Formula & Symmetry & Theory & Result \\
\hline
trigonal GeSiH2 & P3m1 & r2SCAN & volume 18 Å³/atom \\
tetragonal LaIrZnSnGe & P4/nmm & r2SCAN & D_calc 9.19 g/cm3; E_compound − E_competing phases -2 meV atom⁻¹; cohesive energy Ec 4.64 eV per atom; electronic density of states at the Fermi level N(EF) 0.35 per eV per atom \\